1. MgNiP (P-6m2): DFT-LDA volume of the unit cell 42.42 Å³, number of atoms in the cell 3
2. ZB indium(III) phosphide: LDA+SOC volume of the unit cell (8 atoms) 197.6 Å³
3. Mn2GeSe4 (Cmmm): GGA-PBEsol (remark: not the ground state) volume of the unit cell 279.7 Å³, number of formula units Z 2
4. BaPtPb3 (I4mm): r²SCAN volume of the unit cell 300.5 Å³, number of atoms in the cell 10
5. MnZr2Cl6 (P-3m1): r2SCAN+U+rVV10 volume of the unit cell (9 atoms) 195.3 Å³, volume per atom 21.70 Å³
6. cubic quadruple perovskite PbMn7O12: r2SCAN+U volume of the unit cell (Z = 2) 413.2 Å³
7. NbSe3S8 (C2): HSE06+D3(BJ) volume of the unit cell (24 atoms) 501.7 Å³
8. Cs3LaY2S6 (Cm): GGA-PBEsol volume of the unit cell 700.3 Å³, number of atoms in the cell 24
9. Zr2Ti2CuAg (Pm): r²SCAN volume of the unit cell (Z = 1) 109.6 Å³
10. SZO (Imma): SevenNet-0 (machine-learned potential) volume of the unit cell 287.7 Å³, number of formula units Z 4
11. LaNiAsH (P3m1): r²SCAN volume of the unit cell 63.72 Å³, number of atoms in the cell 4
12. CaMg3Al8 (P3m1): r²SCAN volume of the unit cell (12 atoms) 227.9 Å³